Simulation summary

When Na2Er2B2TeO10 (P21/c) (at 600 K) is calculated with DFT-r2SCAN, the lattice thermal conductivity (κl) along [100] is 1.6 W/(m K), the LTC along the b-axis is 2.0 W/(m K) and the phonon thermal conductivity parallel to c is 2.3 W/(m K).
When Cu2MgSiSeS3 (Cm) (at 600 K) is calculated with DFT-r2SCAN, the lattice thermal conductivity (κl) along [100] is 2.5 W/(m K), the LTC along the b-axis is 2.7 W/(m K) and the phonon thermal conductivity parallel to c is 2.4 W/(m K).
We ran r²SCAN+rVV10 on Ca2SnS4 (Cmmm) (at 600 K) and found that its phononic part of the thermal conductivity is 3.1 W/(m K), its phonon thermal conductivity of the isotopically pure crystal is 3.1 W/(m K), its lattice thermal conductivity including grain-boundary scattering (100 nm grains) is 2.4 W/(m K), its thermal diffusivity due to phonons is 1.9 mm²/s, its volumetric heat capacity at constant volume is 1.63 MJ/(m³ K) and its mode-heat-capacity-weighted average anharmonic linewidth as a percentage of frequency is 3.5.
When GaAl4Sb5 (Imm2) (at 300 K) is calculated with r²SCAN+rVV10, the phononic part of the thermal conductivity is 37 W/(m K), the phonon thermal conductivity of the isotopically pure crystal is 38 W/(m K), the lattice thermal conductivity including grain-boundary scattering (100 nm grains) is 9.4 W/(m K), the thermal diffusivity due to phonons is 28 mm²/s, the volumetric heat capacity at constant volume is 1.31 MJ/(m³ K) and the mode-heat-capacity-weighted average anharmonic linewidth as a percentage of frequency is 0.33.
When LiGaGeO4 (R-3) (at 600 K) is calculated with DFT-r2SCAN, the phononic part of the thermal conductivity is 3.3 W/(m K), the phonon thermal conductivity of the isotopically pure crystal is 3.3 W/(m K), the lattice thermal conductivity including grain-boundary scattering (100 nm grains) is 2.5 W/(m K), the thermal diffusivity due to phonons is 1.1 mm²/s, the volumetric heat capacity at constant volume is 3.01 MJ/(m³ K) and the mode-heat-capacity-weighted average anharmonic linewidth as a percentage of frequency is 3.3.
We ran r²SCAN+U on SrFe2(SeO3)4 (P2/m) (at 600 K) and found that its phononic part of the thermal conductivity is 1.8 W/(m K), its phonon thermal conductivity of the isotopically pure crystal is 1.8 W/(m K), its lattice thermal conductivity including grain-boundary scattering (100 nm grains) is 1.6 W/(m K), its thermal diffusivity due to phonons is 0.69 mm²/s, its volumetric heat capacity at constant volume is 2.63 MJ/(m³ K) and its mode-heat-capacity-weighted average anharmonic linewidth as a percentage of frequency is 5.7.
When MnHC2O3 (P21/c) (at 300 K) is calculated with DFT-r2SCAN, the phononic part of the thermal conductivity is 2.1 W/(m K), the phonon thermal conductivity of the isotopically pure crystal is 2.1 W/(m K), the lattice thermal conductivity including grain-boundary scattering (100 nm grains) is 1.8 W/(m K), the thermal diffusivity due to phonons is 0.90 mm²/s and the volumetric heat capacity at constant volume is 2.33 MJ/(m³ K).
We ran r²SCAN+U on YVO3 (P63cm) (at 600 K) and found that its phononic part of the thermal conductivity is 5.4 W/(m K), its phonon thermal conductivity of the isotopically pure crystal is 5.5 W/(m K), its lattice thermal conductivity including grain-boundary scattering (100 nm grains) is 4.0 W/(m K), its thermal diffusivity due to phonons is 1.8 mm²/s, its volumetric heat capacity at constant volume is 3.08 MJ/(m³ K) and its mode-heat-capacity-weighted average anharmonic linewidth as a percentage of frequency is 3.9.
We ran DFT-r2SCAN on CuIn2PS2 (I-4m2) (at 600 K) and found that its lattice thermal conductivity (κl) along [100] is 3.6 W/(m K), its LTC along the b-axis is 3.6 W/(m K) and its phonon thermal conductivity parallel to c is 2.8 W/(m K).
When KCrSnS4 (Pm) (at 600 K) is calculated with DFT-r2SCAN, the lattice thermal conductivity (κl) along [100] is 2.0 W/(m K), the LTC along the b-axis is 2.5 W/(m K) and the phonon thermal conductivity parallel to c is 0.61 W/(m K).
We ran DFT-r2SCAN on Ba3MgRu2O9 (P63/mmc) (at 600 K) and found that its lattice thermal conductivity (κl) along [100] is 2.0 W/(m K), its LTC along the b-axis is 2.0 W/(m K) and its phonon thermal conductivity parallel to c is 2.2 W/(m K).
We ran DFT-r2SCAN on ordered BeTe0.5Se0.5 (I-42d) (at 600 K) and found that its phononic part of the thermal conductivity is 20 W/(m K), its phonon thermal conductivity of the isotopically pure crystal is 24 W/(m K), its lattice thermal conductivity including grain-boundary scattering (100 nm grains) is 10 W/(m K), its thermal diffusivity due to phonons is 10 mm²/s, its volumetric heat capacity at constant volume is 1.98 MJ/(m³ K) and its mode-heat-capacity-weighted average anharmonic linewidth as a percentage of frequency is 0.90.
When Ag2ZnGeTe4 (I-4) (at 300 K) is calculated with r²SCAN+rVV10, the phononic part of the thermal conductivity is 1.2 W/(m K), the phonon thermal conductivity of the isotopically pure crystal is 1.2 W/(m K), the lattice thermal conductivity including grain-boundary scattering (100 nm grains) is 0.81 W/(m K), the thermal diffusivity due to phonons is 0.92 mm²/s, the volumetric heat capacity at constant volume is 1.34 MJ/(m³ K) and the mode-heat-capacity-weighted average anharmonic linewidth as a percentage of frequency is 4.0.
We ran r²SCAN+U on ZrMoO4 (C2/m) (at 300 K) and found that its phononic part of the thermal conductivity is 20 W/(m K), its phonon thermal conductivity of the isotopically pure crystal is 21 W/(m K), its lattice thermal conductivity including grain-boundary scattering (100 nm grains) is 13 W/(m K), its thermal diffusivity due to phonons is 7.9 mm²/s, its volumetric heat capacity at constant volume is 2.59 MJ/(m³ K) and its mode-heat-capacity-weighted average anharmonic linewidth as a percentage of frequency is 1.7.
We ran r²SCAN+U on Mg3Fe2O7 (Cmc21) (at 300 K) and found that its phononic part of the thermal conductivity is 3.8 W/(m K), its phonon thermal conductivity of the isotopically pure crystal is 3.9 W/(m K), its lattice thermal conductivity including grain-boundary scattering (100 nm grains) is 3.1 W/(m K), its thermal diffusivity due to phonons is 1.2 mm²/s, its volumetric heat capacity at constant volume is 3.22 MJ/(m³ K) and its mode-heat-capacity-weighted average anharmonic linewidth as a percentage of frequency is 2.5.
When Mg2TaVO6 (R3) (at 600 K) is calculated with r²SCAN+U, the lattice thermal conductivity (κl) along [100] is 3.6 W/(m K), the LTC along the b-axis is 3.6 W/(m K) and the phonon thermal conductivity parallel to c is 3.4 W/(m K).